Calculated properties

* Cs4In4PoTe3 in I4mm, #107: PBEsol lowest optical phonon frequency at Γ (imaginary shown as negative) -27.04 cm^-1
* SnHg2TeSSe in P2_1, #4, under 1 GPa: PBEsol lowest optical phonon frequency at Γ (imaginary shown as negative) 16.43 cm^-1
* Rh5Ni in P4/mmm, #123: SevenNet-0 (machine-learned potential) lowest optical phonon frequency at Γ (imaginary shown as negative) 70.34 cm^-1
* Hg3Zn2Se2Te3 in R3m, #160: PET-OMat-S (machine-learned potential) lowest optical phonon frequency at Γ (imaginary shown as negative) 16.79 cm^-1
* NiCu2Al in I-4m2, #119: MACE-MPA-0 (machine-learned potential) lowest optical phonon frequency at Γ (imaginary shown as negative) 147.8 cm^-1
* Mg2SeTe in P3m1, #156, [0001]–[1-100] shear strain: +4.5%: r2SCAN lowest optical phonon frequency at Γ (imaginary shown as negative) 50.60 cm^-1, directionally averaged lattice thermal conductivity κ_L at 300 K 12.22 W/m·K, lattice thermal conductivity perpendicular to the c axis at 300 K 13.07 W/m·K, phonon thermal conductivity along the c-axis at 300 K 10.52 W/m·K, average lattice thermal conductivity of the isotopically pure crystal at 300 K 12.95 W/m·K
* Zn2GeSeS3 in Cm, #8: PET-MAD-S 1.6+D3(BJ) (machine-learned potential) lowest optical phonon frequency at Γ (imaginary shown as negative) 92.53 cm^-1
* ScCuSi in P6_3/mmc, #194, biaxially strained by +0.8% in the (0001) plane: r2SCAN lowest optical phonon frequency at Γ (imaginary shown as negative) -158.1 cm^-1
* TaGe in I4_1md, #109, using the TaP cell parameters: HISS lowest optical phonon frequency at Γ (imaginary shown as negative) 104.8 cm^-1
* CaMg5P4 in P-3m1, #164, biaxially strained by +2.4% in the (0001) plane: HSE06 lowest optical phonon frequency at Γ (imaginary shown as negative) 85.13 cm^-1
* MnCd3O4 in Pmmm, #47: HSE06 (remark: not the ground state) lowest optical phonon frequency at Γ (imaginary shown as negative) 92.73 cm^-1
* Ta3W2Ti in P4/mmm, #123: PET-OMat-S (machine-learned potential) lowest optical phonon frequency at Γ (imaginary shown as negative) 60.82 cm^-1
* TaNbPd2 in P4/mmm, #123: PET-OMat-S (machine-learned potential) lowest optical phonon frequency at Γ (imaginary shown as negative) 84.55 cm^-1
* MnGa2Al6 in P-62m, #189: PBEsol lowest optical phonon frequency at Γ (imaginary shown as negative) 82.63 cm^-1
* Y2AlSi2 in Immm, #71, biaxially strained by +0.5% in the (001) plane: HSE06 lowest optical phonon frequency at Γ (imaginary shown as negative) 140.4 cm^-1
* MgScPt in I4mm, #107, using the MgScNi cell parameters: HSE06 lowest optical phonon frequency at Γ (imaginary shown as negative) 175.3 cm^-1